Calculations on the (102) surface of Ag2GaAlSe4 in I-4 with r2SCAN+rVV10 yield a surface energy of 0.56 J/m².

With r²SCAN, we obtain for the Al7 Bi1 In24 N32(-111) surface in P1 a surface energy of 1.41 J/m².

Calculations on the (101) surface of IrAu4Zn5 in P4/mmm (ending in AuZn over AuZn and IrZn) with r²SCAN yield a surface energy of 1.32 J/m².

With GGA-PBEsol, we obtain for the Rh2 Te1(210) surface in Pnma (remark: perhaps lowered by a distortion) a surface energy of 1.00 J/m².

Calculations on the Pb1 Tb5 Te5(20-1) surface in C2/m with r2SCAN+rVV10 yield a surface energy of 0.65 J/m².

Calculations on the (11-21) surface of CdZn4Te5 in P3m1 with r²SCAN yield a surface energy of 0.29 J/m².

Calculations on the (02-21) surface of ScReC2 in R3m with r²SCAN yield a surface energy of 2.79 J/m².

Calculations on the (010) surface of Y2FeCrO6 in P21/c with r²SCAN yield a surface energy of 1.50 J/m².

With r²SCAN, we obtain for the Al24 Pt9 Y4(100) surface in Amm2 a surface energy of 1.38 J/m².

Calculations on the Ag2 Cd1 Ge1 Se3 Te1(010) surface in Cm (12.6 Å film) with HSE yield a surface energy of 0.29 J/m².

With r2SCAN+rVV10, we obtain for the (01-11) surface of ZrBe2C2 in P-3m1 a surface energy of 1.69 J/m².

Calculations on the B3 Ni1 W3(113) surface in Cmcm (no spin) with r²SCAN yield a surface energy of 2.99 J/m².

Calculations on the O6 Ra2 Ta1 Tl1(110) surface in Fm-3m (12.0 Å film) with HSE12s (remark: doubtful: it includes the strain energy of another functional's geometry) yield a surface energy of 1.10 J/m².

With r²SCAN, we obtain for the Ba4 Ge1 O1(201) surface in Cmcm a surface energy of 0.31 J/m².

With r2SCAN+rVV10, we obtain for the Li3 Sb2 Y1(0001) surface in P-3m1 a surface energy of 0.61 J/m².

Calculations on the Cd1 Sn4 Te5(110) surface in I4 (13.9 Å film) with DFT-LDA (remark: doubtful: it includes the strain energy of another functional's geometry) yield a surface energy of 0.40 J/m².

Calculations on the Al1 Be2 Sb1 Te2(101) surface in Cc with r2SCAN+rVV10 yield a surface energy of 0.66 J/m².

Calculations on the Cu4 Te4 Ti1(001) surface in I-42m (outermost layer Cu, subsurface 2 Te) with r²SCAN yield a surface energy of 0.47 J/m².

With r²SCAN, we obtain for the Ga1 O3 Si1(11-20) surface in P-31m a surface energy of 0.58 J/m².

Calculations on the Al6 Cu1 Pt3(11-20) surface in P3m1 (6.3 Å film) with r2SCAN+SOC (remark: doubtful: it includes the strain energy of another functional's geometry) yield a surface energy of 1.50 J/m².

Calculations on the Pb1 Se4 Sr3(100) surface in Pm-3m with r2SCAN+rVV10 yield a surface energy of 0.47 J/m².

Calculations on the As1 Ga2 Li1 Se2(101) surface in I-4m2 with r2SCAN+rVV10 (remark: may be polar) yield a surface energy of 0.74 J/m².

Calculations on the Mo1 Rh2 Ti3(10-10) surface in P-3m1 (3.8 Å film) with GGA-PBEsol yield a surface energy of 2.70 J/m².

Calculations on the Ir2 Rh3(010) surface in P2_1/m (7.6 Å film) with HISS+SOC (remark: doubtful: it includes the strain energy of another functional's geometry) yield a surface energy of 3.14 J/m².